When LaAg$_2$Si$_2$ (I4/mmm) is calculated with r²SCAN, the cell volume V (10 atoms) is 198.1 Å³.